Simulation summary

crystal; symmetry; functional; result
NbPdGa; Fmm2; PET-OMat-S (machine-learned potential); "cell volume 190.9 Å³; number of atoms in the cell 12; volume per atom 15.91 Å³"
CoFe; Amm2; optB88-vdW; "unit cell volume 135.5 Å³; number of atoms in the cell 12; volume per atom 11.29 Å³"
Ga3AlPSb3; #160; mBEEF; "cell volume V (hexagonal axes) 643.1 Å³; number of formula units Z 3"
Pd2TaGa; P4/mmm; r2SCAN; "volume of the unit cell 60.80 Å³; number of atoms in the cell 4; volume per atom 15.20 Å³"
MnAuTe2; #122; r2SCAN; volume of the unit cell (16 atoms) 483.7 Å³
ZnSbO2Br; P4mm; r2SCAN+D4; "volume of the conventional unit cell 90.65 Å³; number of atoms in the cell 5"
BaCaTi2O6; #123; PBE; "volume of the conventional unit cell 124.3 Å³; number of atoms in the cell 10"
Fe6AlSi; #123; r2SCAN; "cell volume V 88.96 Å³; number of atoms in the cell 8; volume per atom 11.12 Å³"
TaMo3S4Se2Te2; #156; rVV10; "unit cell volume 256.2 Å³; number of atoms in the cell 12; volume per atom 21.35 Å³"
Mg2PdO4; P1; r2SCAN; "unit cell volume 305.2 Å³; number of atoms in the cell 28; volume per atom 10.90 Å³"
VFeC; #156; revPBE; volume of the unit cell (Z = 1) 31.09 Å³
Nb2Ga5; #127; r2SCAN; "unit cell volume (14 atoms) 238.3 Å³; volume per atom 17.02 Å³"
CuVMo3S8; #14; r2SCAN; "unit cell volume 918.3 Å³; number of atoms in the cell 52; volume per atom 17.66 Å³"
SbO2(CH4N2)(CH5PO3N2)3(OH); P1; HSE06+D3; "unit cell volume 443.0 Å³; number of atoms in the cell 48"
Sc4RhCu2In; #166; PBEsol; unit cell volume (hexagonal axes, 24 atoms) 425.4 Å³
AuB; #69; r2SCAN; cell volume V (16 atoms) 230.5 Å³